At the r2SCAN+rVV10 level, a stack of two Mg3Si4O10(OH)2 monolayers (remark: this method failed a lab check: normal stiffness) shows a normal stiffness of 76.6 GPa/nm.
At the r2SCAN+rVV10 level, bilayer TcCl3 (remark: this method failed a lab check: normal stiffness) shows a normal stiffness of 57.1 GPa/nm.
At the r2SCAN+rVV10 level, a stack of two PtI4 monolayers (remark: this method failed a lab check: normal stiffness) shows a normal stiffness of 39.0 GPa/nm.
According to r2SCAN+rVV10, a stack of two Ta2PdTe6 monolayers has a normal stiffness of 52.9 GPa/nm, an interlayer shear force constant per unit area of 21.4 GPa/nm and a vertical gap between the layers' outermost atomic centres of 2.61 Å.